Computed values

We ran BEEF-vdW on TiNiCo5 (No. 123) (remark: another spin order may be lower) and found that its net moment is 7.57 μB/formula unit.
When Re3Pt (P63/mmc) is calculated with DFT-PBE, the net moment is 0.00 μB/formula unit.
We ran DFT (r2SCAN) on NaYbP2S6 (No. 2) and found that its net moment m per formula unit is 1.0 Bohr magnetons.
When GdAuAl (No. 189) is calculated with DFT (r2SCAN), the total magnetic moment is 7.51 μB per formula unit.
We ran hybrid DFT (HSE06) on NaNiF4 (No. 36) and found that its magnetic moment per formula unit is 1.00 μB.
We ran DFT (r2SCAN) on ScHf2N (No. 12) and found that its total spin moment is 0.00 μB/formula unit.
We ran r²SCAN+U on Li3Cr2(PO4)2F2 (No. 2) and found that its magnetic moment per formula unit is 7.00 μB.
When AuCu3-type LuPd3 is calculated with DFT (r2SCAN), the net moment is 0.00 μB/formula unit.
When GdRh2 (No. 227) is calculated with DFT (r2SCAN), the magnetic moment is 7.04 μB per formula unit.
When Yb2Te2S2O13 (No. 2) is calculated with DFT (r2SCAN), the magnetic moment is 0.00 μB per formula unit.
When Co2(OH)3Br (C2/m) is calculated with r²SCAN+U, the total magnetization is 3.00 μB per formula unit.
When AlSi4C4N (No. 160) is calculated with r²SCANh, the total magnetic moment per formula unit is 0.00 μB.
When Mo3S3I (No. 148) is calculated with DFT (r2SCAN) (remark: the magnetic order is undecided), the magnetic moment is 0.73 μB per formula unit.
We ran DFT (r2SCAN) on gamma-P3N5 and found that its net moment per formula unit is 0.00 μB.
When Pb2FeWO6 (P21/c) is calculated with r²SCAN+rVV10, the magnetic moment is 4.0 μB/formula unit.
When quaternary Heusler CrFeCoGa (No. 216) is calculated with DFT (r2SCAN), the net moment m per formula unit is 2.0 Bohr magnetons.